First-principles data

Formula, Symmetry, Case, Theory, Surface energy per unit area [J m⁻²]
ScAlCO (01-12) surface, "R-3m, #166", -, DFT (r2SCAN), 1.60
LiTaO3 (lithium tantalate), "R-3c, #167", (01-12) facet, DFT (r2SCAN), 1.29
Na2CdSnS4 (010) surface, "Pmn21, #31", -, r²SCAN+rVV10, 0.30
Y2Au6Cd (110) surface, "I4/mmm, #139", -, DFT-PBEsol, 0.89